{"formula": "NiCu₃Al", "sg": "#160", "xc": "SevenNet-l3i5 (machine-learned potential)", "unit cell volume (hexagonal axes, 15 atoms) [Å³]": 185.7, "volume per atom [Å³]": 12.38}
{"formula": "LiTlGeF₆", "sg": "#149", "xc": "r2SCAN meta-GGA", "unit cell volume [Å³]": 138.3, "number of formula units Z": 1}
{"formula": "Al₂TaNbO₈", "sg": "#8", "xc": "SevenNet-l3i5 (machine-learned potential)", "cell volume [Å³]": 292.0, "number of atoms in the cell": 24}
{"formula": "LiNbRhGa", "sg": "F-43m", "xc": "DFT (PBEsol)", "unit cell volume [Å³]": 223.2, "number of formula units Z": 4, "volume per atom [Å³]": 13.95}
{"formula": "RaInO₆I", "sg": "#149", "xc": "GAM", "volume of the unit cell [Å³]": 156.0, "number of atoms in the cell": 9, "volume per atom [Å³]": 17.33}
{"formula": "Fe₃Co₂Ni₇", "sg": "#10", "xc": "MEAM (force field)", "volume of the unit cell [Å³]": 135.0, "number of formula units Z": 1, "volume per atom [Å³]": 11.25}
{"formula": "Pb₃STe₂", "sg": "#164", "xc": "PET-MAD-S 1.6 (machine-learned potential)", "conventional cell volume (Z = 1) [Å³]": 193.0}
{"formula": "Y₂Mn₂Te₅", "sg": "#147", "xc": "r²SCAN+rVV10", "cell volume V (54 atoms) [Å³]": 1763}
{"formula": "TaWO₅(ClO₂)", "sg": "#2", "xc": "r²SCAN+rVV10", "cell volume V [Å³]": 275.8, "number of formula units Z": 2}
{"formula": "ZrTi₂Si₂", "sg": "#127", "xc": "DFT (PBEsol)", "conventional cell volume [Å³]": 159.0, "number of atoms in the cell": 10, "volume per atom [Å³]": 15.90}
{"formula": "Sc₈CuTe₃", "sg": "#6", "xc": "r2SCAN meta-GGA", "unit cell volume (36 atoms) [Å³]": 831.2}
{"formula": "TaNbS", "sg": "#99", "xc": "vdW-DF3-opt1", "unit cell volume (6 atoms) [Å³]": 100.8}
{"formula": "Li5CrBr2Cl6", "sg": "Cmmm", "xc": "r²SCAN+U", "cell volume [Å³]": 561.4, "number of atoms in the cell": 28, "volume per atom [Å³]": 20.05}
{"formula": "ordered Hf₀.₁₂₅Zr₀.₈₇₅", "sg": "#71", "xc": "MACE-MPA-0 (machine-learned potential)", "unit cell volume [Å³]": 368.7, "number of atoms in the cell": 16}
{"formula": "ZrFeSb", "sg": "#186", "xc": "PET-OMat-S (machine-learned potential)", "volume of the unit cell (6 atoms) [Å³]": 111.7, "volume per atom [Å³]": 18.62}
{"formula": "Nb5Mo", "sg": "P-3m1", "xc": "MS0", "unit cell volume (Z = 1) [Å³]": 104.0, "volume per atom [Å³]": 17.34}